r2SCAN run on La4CuHg3 in No. 123 finished: net moment = 0.70 μB/formula unit